At the DFT-PBE level, SnZrPb2Se6 in Cm, monoclinic (remark: doubtful: it relaxed to a cell whose proportions differ from the given one's by over 8%) shows a volume of the unit cell of 709.5 Å³, a number of atoms in the cell of 20 and a volume per atom of 35.48 Å³.

At the mBEEF level, La2Al in Pnma shows a volume of the conventional unit cell of 360.7 Å³, a number of formula units Z of 4 and a volume per atom of 30.06 Å³.

At the MACE-MPA-0 (machine-learned potential) level, Ni2PtPdFe3 in P-1, triclinic shows a volume of the unit cell of 181.3 Å³ and a number of formula units Z of 2.

At the Vashishta (force field) level, alpha-cristobalite SiO2 in P41212 shows a unit cell volume of 162.4 Å³, a number of formula units Z of 4 and a volume per atom of 13.54 Å³.

At the PET-OMAD-S (machine-learned potential) level, Y2SSe2 in Immm, orthorhombic shows a conventional cell volume (10 atoms) of 267.4 Å³.

According to WC, TlCdCsF4 in I4mm, tetragonal has a unit cell volume (Z = 2) of 277.7 Å³.

At the PET-OMAD-S (machine-learned potential) level, Sn3Si7 in I-4m2, tetragonal shows a unit cell volume of 475.6 Å³, a number of atoms in the cell of 20 and a volume per atom of 23.78 Å³.

At the DFT-r2SCAN level, MoKO2F3 in Imma, orthorhombic shows a cell volume (Z = 4) of 446.6 Å³.